Calculated properties

Formula & Symmetry & Functional & Result \\
\hline
MgO$_{2}$Zn & #123 & r²SCAN+D4 & volume of the unit cell 37.78 Å³; number of formula units Z 1 \\
KS$_{6}$Sn$_{2}$Tl & #1 & r²SCAN+rVV10 & volume of the unit cell (10 atoms) 276.1 Å³ \\
AgPd$_{2}$S$_{3}$ & #164 & r²SCAN+SOC & volume of the unit cell 221.0 Å³; number of atoms in the cell 12 \\
AlAuHf & #216 & r2SCAN & volume of the unit cell (12 atoms) 242.8 Å³ \\
N$_{2}$VW & #44 & PBE & volume of the unit cell (8 atoms) 76.25 Å³ \\
CdPb$_{4}$Se$_{3}$Te$_{2}$ & #8 & MACE-MPA-0 (machine-learned potential) & volume of the unit cell 617.9 Å³; number of formula units Z 2 \\
Mo$_{2}$RuTaW$_{2}$ & #139 & HSE06 & volume of the unit cell (Z = 4) 375.2 Å³ \\
disodium dimolybdate (Na$_{2}$Mo$_{2}$O$_{7}$) & #64 & r²SCAN+rVV10 & volume of the unit cell 1228 Å³; number of formula units Z 8 \\